DFT results

Within GGA-PBEsol, Mg$_{10}$N (#166) is found to have an electrical resistivity of a square nanowire 8 nm wide at 300 K of 16.7 micro-ohm cm.
lanthanum tritelluride (LaTe$_{3}$) (#63) was studied in GGA-PBEsol, where its electrical resistivity of a square nanowire 8 nm wide at 300 K equals 38.2 micro-ohm cm.